tetragonal CuCoTi₆ [I4/mmm] / r2SCAN meta-GGA / bulk modulus B: 128 GPa
Ho2Te3 [Fddd] / r2SCAN+rVV10 / bulk modulus B: 37 GPa
monoclinic MoLa₂O₆ [P2₁/c] / r2SCAN meta-GGA / bulk modulus B: 77 GPa
orthorhombic RhCoZr₂ [Pmn2₁] / r2SCAN meta-GGA / bulk modulus B: 143 GPa